Ba₆Mg₁₅In₈ (Fm3̄m) by r²SCAN → Fermi-level DOS projected onto Ba 5d orbitals (per eV per Ba atom) 0.76, Fermi-level DOS projected onto In 5s orbitals (per eV per In atom) 0.054, Fermi-level DOS projected onto In 5p orbitals (per eV per In atom) 0.64
Li4Gd3Pb4 (Immm) by r²SCAN → Fermi-level DOS projected onto Gd 5d orbitals (per eV per Gd atom) 0.34, Fermi-level DOS projected onto Gd 4f orbitals (per eV per Gd atom) 0.032, Fermi-level DOS projected onto Pb 6s orbitals (per eV per Pb atom) 0.012, Fermi-level DOS projected onto Pb 6p orbitals (per eV per Pb atom) 0.29